Within r²SCAN, Ga2Ir2FeTi2Mg in P-4m2, tetragonal is found to have an energy above hull of 62 meV/atom, a cohesive energy of 5.05 eV/atom, a states at Fermi level of 0.46 per eV per atom, an unenhanced Sommerfeld coefficient of 8.64 mJ/(mol K²), a density of 10.08 g/cm³ and a formation energy with spin-orbit coupling of -0.587 eV/atom.

Ru3CaSr4O12 in Im-3m, cubic was studied in r²SCAN, where its energy above hull equals 82 meV/atom, its cohesive energy equals 5.31 eV/atom, its states at Fermi level equals 0.15 per eV per atom, its unenhanced Sommerfeld coefficient equals 7.0 mJ/(mol K²) and its density equals 5.66 g/cm³.

ordered YIn0.75Al0.25 in P4/mmm, tetragonal was studied in r²SCAN, where its energy above hull equals 47 meV/atom, its cohesive energy equals 3.97 eV/atom, its states at Fermi level equals 0.42 per eV per atom, its unenhanced Sommerfeld coefficient equals 2.00 mJ/(mol K²) and its density equals 5.87 g/cm³.

Within r²SCAN, Ga4InPd3Sr2 in P-4m2, tetragonal is found to have an energy above hull of 49 meV/atom, a cohesive energy of 3.63 eV/atom, a states at Fermi level of 0.55 per eV per atom, an unenhanced Sommerfeld coefficient of 13.1 mJ/(mol K²) and a density of 7.07 g/cm³.

Au5Ga2Ge2 in C2/m was studied in r²SCAN, where its energy above hull equals 85 meV/atom, its cohesive energy equals 3.41 eV/atom, its states at Fermi level equals 0.37 per eV per atom, its unenhanced Sommerfeld coefficient equals 7.74 mJ/(mol K²), its density equals 11.9 g/cm³ and its formation energy with spin-orbit coupling equals -0.032 eV/atom.

ZnRh2Ba2 in R-3m, rhombohedral was studied in PBEsol+DMFT, where its electronic heat capacity coefficient γ equals 9.275 mJ/(mol K²).

InPtPdCa in F-43m, cubic was studied in r²SCAN, where its energy above hull equals 116 meV/atom, its cohesive energy equals 4.30 eV/atom, its states at Fermi level equals 0.44 per eV per atom, its unenhanced Sommerfeld coefficient equals 4.12 mJ/(mol K²), its density equals 10.01 g/cm³ and its formation energy with spin-orbit coupling equals -0.707 eV/atom.

Within r²SCAN, SnNb14Ta in P4/mmm, tetragonal is found to have an energy above hull of 35 meV/atom, a cohesive energy of 6.37 eV/atom, a states at Fermi level of 1.14 per eV per atom, an unenhanced Sommerfeld coefficient of 43.2 mJ/(mol K²), a density of 9.09 g/cm³ and a formation energy with spin-orbit coupling of -0.041 eV/atom.

Within PBEsol+DMFT, Ni3C in R-3c is found to have an electronic heat capacity coefficient γ of 8.120 mJ/(mol K²).

CuPd2Sr6 in C2/m, monoclinic was studied in r2SCAN+rVV10, where its energy above hull equals 85 meV/atom, its cohesive energy equals 2.97 eV/atom, its states at Fermi level equals 0.55 per eV per atom, its unenhanced Sommerfeld coefficient equals 11.70 mJ/(mol K²) and its density equals 3.80 g/cm³.

Within r2SCAN+rVV10, amorphous (SiO2)0.744(La2O3)0.111(ZrO2)0.144 (remark: a learned potential made the glass) is found to have a vibrational entropy at 300 K of 2.03 k_B per atom and a zero-point energy of 90.0 meV/atom.

Sn2CdBeAs4 in I-42m, tetragonal was studied in r2SCAN+rVV10, where its vibrational entropy (50 K) equals 38.4 J/(mol K), its vibrational entropy (100 K) equals 101.6 J/(mol K), its vibrational entropy (200 K) equals 201.6 J/(mol K), its vibrational entropy (298 K) equals 271.2 J/(mol K), its vibrational entropy (600 K) equals 404.0 J/(mol K) and its vibrational entropy (1000 K) equals 504.8 J/(mol K).

Within r²SCAN, Pd2ZrP2 in P-3m1, trigonal is found to have an energy above hull of 25 meV/atom, a cohesive energy of 5.03 eV/atom, a states at Fermi level of 0.65 per eV per atom, an unenhanced Sommerfeld coefficient of 7.65 mJ/(mol K²) and a density of 7.34 g/cm³.

Within r²SCAN, Zn3SeS2 in Cc, monoclinic is found to have a vibrational entropy (50 K) of 20.4 J/(mol K), a vibrational entropy (100 K) of 62.4 J/(mol K), a vibrational entropy (200 K) of 136.2 J/(mol K), a vibrational entropy (298 K) of 188.4 J/(mol K), a vibrational entropy (600 K) of 288.6 J/(mol K) and a vibrational entropy (1000 K) of 364.2 J/(mol K).

Within PBEsol+DMFT, ordered MnP0.5As0.5 in Pmn2_1, orthorhombic is found to have an electronic heat capacity coefficient γ of 15.118 mJ/(mol K²).

Mn17Y2C2 in P1, triclinic was studied in r²SCAN, where its energy above hull equals 29 meV/atom, its cohesive energy equals 3.80 eV/atom, its states at Fermi level equals 0.69 per eV per atom, its unenhanced Sommerfeld coefficient equals 34.0 mJ/(mol K²) and its density equals 6.14 g/cm³.

ScFeBa2O6 in Fm-3m, cubic was studied in r2SCAN+U, where its isochoric heat capacity (50 K) equals 29 J/(mol K), its isochoric heat capacity (100 K) equals 87 J/(mol K), its isochoric heat capacity (200 K) equals 168 J/(mol K), its isochoric heat capacity (298 K) equals 205 J/(mol K), its isochoric heat capacity (600 K) equals 237 J/(mol K) and its isochoric heat capacity (1000 K) equals 245 J/(mol K).

Experiment gives TiB2 (P6/mmm) a Sommerfeld coefficient of 1.401 mJ/(mol K²). Within PBEsol+DMFT, hexagonal titanium diboride (TiB2) is found to have an electronic heat capacity coefficient γ of 1.020 mJ/(mol K²).

Ni8Nb in I4/mmm, tetragonal was studied in r²SCAN, where its energy above hull equals 29 meV/atom, its cohesive energy equals 4.95 eV/atom, its states at Fermi level equals 1.09 per eV per atom, its unenhanced Sommerfeld coefficient equals 23.04 mJ/(mol K²) and its density equals 9.29 g/cm³.

Within r²SCAN, AgMg6Sc in P-6m2, hexagonal is found to have an energy above hull of 84 meV/atom, a cohesive energy of 2.15 eV/atom, a states at Fermi level of 0.47 per eV per atom, an unenhanced Sommerfeld coefficient of 8.96 mJ/(mol K²) and a density of 2.85 g/cm³.

NbN2F5 in Imm2 was studied in r2SCAN+rVV10, where its vibrational entropy (50 K) equals 40.0 J/(mol K), its vibrational entropy (100 K) equals 96.8 J/(mol K), its vibrational entropy (200 K) equals 183.2 J/(mol K), its vibrational entropy (298 K) equals 244.0 J/(mol K), its vibrational entropy (600 K) equals 364.8 J/(mol K) and its vibrational entropy (1000 K) equals 460.0 J/(mol K).

Al4Ir5Hf in P4/mmm, tetragonal was studied in r²SCAN, where its energy above hull equals 0.0 meV/atom, its cohesive energy equals 6.69 eV/atom, its states at Fermi level equals 0.16 per eV per atom, its unenhanced Sommerfeld coefficient equals 3.7 mJ/(mol K²), its density equals 14.63 g/cm³ and its formation energy with spin-orbit coupling equals -1.032 eV/atom.

Within PET-OMat, harmonic, on a structure that the potential relaxed and DFT didn't, CuSc2O6Te in P2_1/c, monoclinic is found to have a ratio of the lowest phonon gap's upper edge to its lower (1 if there is no gap) by a learned potential of 1, a zero-point energy by a learned potential of 60.0 meV per atom and a vibrational entropy at 298 K by a learned potential of 210 J/(mol K).

Within PBEsol+DMFT, a (100) film of Ir3Co (about 8 Å thick) is found to have an electronic heat capacity coefficient γ of 32.172 mJ/(mol K²).

YbBO3H in P2_1/c, monoclinic was studied in r²SCAN, where its energy above hull equals 134 meV/atom, its cohesive energy equals 5.67 eV/atom, its states at Fermi level equals 0.10 per eV per atom, its unenhanced Sommerfeld coefficient equals 1.38 mJ/(mol K²), its density equals 6.01 g/cm³ and its formation energy with spin-orbit coupling equals -2.475 eV/atom.

Al2ZnCuLa in Imm2, orthorhombic was studied in r²SCAN, where its energy above hull equals 56 meV/atom, its cohesive energy equals 3.72 eV/atom, its states at Fermi level equals 0.44 per eV per atom, its unenhanced Sommerfeld coefficient equals 5.20 mJ/(mol K²) and its density equals 5.49 g/cm³.

AuCuCa2As2 in P-6m2, hexagonal was studied in r²SCAN, where its energy above hull equals 27 meV/atom, its cohesive energy equals 3.81 eV/atom, its states at Fermi level equals 0.02 per eV per atom, its unenhanced Sommerfeld coefficient equals 0.30 mJ/(mol K²), its density equals 6.39 g/cm³ and its formation energy with spin-orbit coupling equals -0.949 eV/atom.

Within r²SCAN, Al20V2Th in Fd-3m, cubic is found to have an energy above hull of 0.0 meV/atom, a cohesive energy of 4.01 eV/atom, a states at Fermi level of 0.34 per eV per atom, an unenhanced Sommerfeld coefficient of 18.2 mJ/(mol K²), a density of 3.84 g/cm³ and a formation energy with spin-orbit coupling of -0.221 eV/atom.

Within r²SCAN, Mo2Hf in Fd-3m, cubic is found to have a vibrational entropy (50 K) of 7.8 J/(mol K), a vibrational entropy (100 K) of 30.9 J/(mol K), a vibrational entropy (200 K) of 70.8 J/(mol K), a vibrational entropy (298 K) of 98.1 J/(mol K), a vibrational entropy (600 K) of 148.8 J/(mol K) and a vibrational entropy (1000 K) of 186.6 J/(mol K).

Within r²SCAN, GaZr2C in R-3m, rhombohedral is found to have an energy above hull of 49 meV/atom, a cohesive energy of 6.28 eV/atom, a states at Fermi level of 0.31 per eV per atom, an unenhanced Sommerfeld coefficient of 2.88 mJ/(mol K²) and a density of 6.51 g/cm³.

Within r2SCAN+U, VMn2O5 in C2/c, monoclinic is found to have a vibrational entropy (50 K) of 8.8 J/(mol K), a vibrational entropy (100 K) of 37.6 J/(mol K), a vibrational entropy (200 K) of 102.4 J/(mol K), a vibrational entropy (298 K) of 157.6 J/(mol K), a vibrational entropy (600 K) of 276.0 J/(mol K) and a vibrational entropy (1000 K) of 372.8 J/(mol K).

VAg3S4 in I-42m, tetragonal was studied in r2SCAN+rVV10, harmonic, where its ratio of the lowest phonon gap's upper edge to its lower (1 if there is no gap) by r2SCAN equals 1.36, its zero-point energy by r2SCAN equals 34.2 meV per atom and its vibrational entropy at 298 K by r2SCAN equals 316.0 J/(mol K).